With r²SCAN+U, we obtain for monoclinic Na2CeYO4 in P2/m, no. 10 a mean Na Bader volume of 8.8 Å³, a mean Ce Bader volume of 17.9 Å³, a mean Y Bader volume of 12.8 Å³ and a mean O Bader volume of 17.3 Å³.

Calculations on hexagonal NpPt6B2 in P6/mmm, no. 191 with DFT (r2SCAN) yield a mean Np Bader volume of 20.2 Å³, a mean Pt Bader volume of 19.6 Å³ and a mean B Bader volume of 5.8 Å³.

With DFT (r2SCAN), we obtain for La3Ga5ZrO14 in P321 a mean La Bader volume of 18.9 Å³, a mean Ga Bader volume of 8.4 Å³, a mean Zr Bader volume of 10.0 Å³ and a mean O Bader volume of 14.3 Å³.

Calculations on Ag2MnCr2S6 in C2/m with DFT (r2SCAN) yield a mean Ag Bader volume of 26.7 Å³, a mean Mn Bader volume of 9.1 Å³, a mean Cr Bader volume of 9.5 Å³ and a mean S Bader volume of 24.0 Å³.